According to r2SCAN with HSE06's shift, melt-quenched amorphous silicon aluminum titanium boron oxide (Al/(Si+Al+Ti+B) = 0.14, Ti/(Si+Al+Ti+B) = 0.12, B/(Si+Al+Ti+B) = 0.08) (remark: a learned potential made the glass) has a calculated Tauc gap of 4.681 eV and a refractive index at 633 nm of 1.589.
According to r2SCAN with HSE06's shift, amorphous Hf90Y10 oxide (remark: a learned potential made the glass) has a calculated Tauc gap of 5.430 eV and a refractive index at 633 nm of 2.098.
At the r2SCAN with HSE06's shift level, melt-quenched amorphous hafnium silicon oxide (Hf0.69Si0.31O2) (remark: a learned potential made the glass) shows a calculated Tauc gap of 5.76 eV and a refractive index at 633 nm of 1.913.
According to r2SCAN with HSE06's shift, amorphous B56Ge38Si6 oxide (remark: a learned potential made the glass) has a calculated Tauc gap of 5.921 eV and a refractive index at 633 nm of 1.524.